W4B4Se11S (P-3m1)
functional: r²SCAN+rVV10
formation enthalpy: -0.48 eV per atom

Mo6GaSb (Pm-3)
functional: HSE
remark: doubtful: it includes the strain energy of another functional's geometry
formation enthalpy: -0.05 eV per atom

CrGeSbO6 (P42nm)
functional: r²SCAN+U
formation enthalpy: -1.97 eV per atom

CaAs2O6 (P-31m)
functional: r²SCAN+rVV10
formation enthalpy: -2.00 eV per atom

ZrTaAg8 (Cmmm)
functional: r²SCAN-L
remark: doubtful: it includes the strain energy of another functional's geometry
formation enthalpy: 0.12 eV per atom

ZnBe3Te4 (P-43m)
functional: r²SCAN+rVV10
formation enthalpy: -0.46 eV per atom

MoPt2Cd (P4/mmm)
functional: GGA-PBEsol
formation enthalpy: -0.35 eV per atom

Ti2Ni9Ru (P4/mmm)
functional: r²SCAN
formation enthalpy: -0.24 eV per atom

Nb2Ga (I4/mmm)
functional: GGA-PBEsol
formation enthalpy: -0.22 eV per atom

Li2AlGaSe4 (I-4)
functional: GGA-PBEsol
formation enthalpy: -0.97 eV per atom

KLiZn2Br6 (C2/c)
functional: r²SCAN+rVV10
formation enthalpy: -1.31 eV per atom

Na2Al2OSe3 (C2)
functional: MACE-MPA-0+D3(BJ) (machine-learned potential)
formation enthalpy: -1.45 eV per atom

Na4Br3F (Pm-3m)
functional: PET-MAD-S 1.6 (machine-learned potential)
formation enthalpy: -2.03 eV per atom

BaCo2Si (P63/mmc)
functional: r²SCAN
remark: doubtful
formation enthalpy: -0.26 eV per atom

TbCoSi (Pnma)
functional: r²SCAN
formation enthalpy: -0.67 eV per atom

BaPtHgGa2 (I-4m2)
functional: GGA-PBEsol
formation enthalpy: -0.51 eV per atom

NaCaBeF5 (C2/c)
functional: r²SCAN
formation enthalpy: -3.62 eV per atom

Sc4Cu2ZnGa (R-3m)
functional: r²SCAN
formation enthalpy: -0.41 eV per atom

CaSeO4 (P21/c)
functional: r²SCAN
formation enthalpy: -1.78 eV per atom
lab value: CaSeO4 (phase not stated): formation enthalpy -1.9211 eV/atom (powder, 298 K, solution calorimetry)

C2H5CdN3O5S (P-1)
functional: r²SCAN+rVV10
formation enthalpy: -0.77 eV per atom

Ni4Ir3 (I4/mmm)
functional: r²SCAN
formation enthalpy: 0.06 eV per atom

LiZnGe (P63/mmc)
functional: HSE
formation enthalpy: -0.17 eV per atom

La7Cu8RhO16 (P-1)
functional: r²SCANh
formation enthalpy: -2.29 eV per atom

Al2GeO5 (Cmcm)
functional: LAK
remark: doubtful: it includes the strain energy of another functional's geometry
formation enthalpy: -2.74 eV per atom